First-principles data

- Y2CoPt [Pmc21]: DFT-r2SCAN 11 component of the elastic stiffness tensor in Voigt notation 119 GPa, 12 component of the elastic stiffness tensor in Voigt notation 71.2 GPa, 13 component of the elastic stiffness tensor in Voigt notation 71.7 GPa, 22 component of the elastic stiffness tensor in Voigt notation 111 GPa, 23 component of the elastic stiffness tensor in Voigt notation 60.4 GPa, 33 component of the elastic stiffness tensor in Voigt notation 116 GPa
- RbCd(CO3)F [P-6m2]: DFT-r2SCAN 11 component of the elastic stiffness tensor in Voigt notation 108 GPa, 12 component of the elastic stiffness tensor in Voigt notation 48.7 GPa, 13 component of the elastic stiffness tensor in Voigt notation 45.0 GPa, 33 component of the elastic stiffness tensor in Voigt notation 109 GPa, 44 component of the elastic stiffness tensor in Voigt notation 18.3 GPa
- YPO4 [P21/c]: DFT-r2SCAN 11 component of the elastic stiffness tensor in Voigt notation 254 GPa, 12 component of the elastic stiffness tensor in Voigt notation 71.1 GPa, 13 component of the elastic stiffness tensor in Voigt notation 96.6 GPa, 22 component of the elastic stiffness tensor in Voigt notation 248 GPa, 23 component of the elastic stiffness tensor in Voigt notation 96.1 GPa, 33 component of the elastic stiffness tensor in Voigt notation 204 GPa
- CuB2S4O16 [P-1]: DFT-r2SCAN 45 component of the elastic stiffness tensor in Voigt notation -0.8 GPa, 46 component of the elastic stiffness tensor in Voigt notation 8.1 GPa, 56 component of the elastic stiffness tensor in Voigt notation -2.2 GPa